C21H48N3NaZn (space group P1) | r2SCAN+rVV10 | distance to the next valence band: 0.49 eV
Ba2BN2F (space group Pnma) | r²SCAN | rms displacement at 298 K (N, a): 0.122 Å | rms displacement at 298 K (N, b): 0.140 Å | rms displacement at 298 K (N, c): 0.123 Å | rms displacement at 298 K (F, a): 0.121 Å | rms displacement at 298 K (F, b): 0.118 Å | rms displacement at 298 K (F, c): 0.123 Å
Gd2Y2O4TeF2 (space group R-3m) | r²SCAN | shear modulus: 62 GPa | Young's modulus: 160 GPa
Sr2Ni2In (space group C2/c) | r²SCAN | unscreened plasma energy of free electrons: 2.30 eV | least unscreened plasma energy over polarisations: 1.90 eV | lowest plasmon: 10.46 eV | plasmonic quality −ε1/ε2 at 633 nm: 0.39 | sunlight absorbed by an opaque piece: 41 % | daylight through a 10 nm film: 33 %
Ti2SnO5 (space group C2/m) | r2SCAN+rVV10 | calculated band gap: 0.94 eV
WP2O7 (space group P2_1) | r2SCAN+U | energy above hull: 0.0 meV/atom | density: 4.29 g/cm³
Co10RuB3 (space group Fm-3m) | r²SCAN | bulk modulus: 238 GPa
I4/mcm V5Si3(110) on I41md NbAs(001), fit 2 | r2SCAN+rVV10 | shortest distance across: 2.39 Å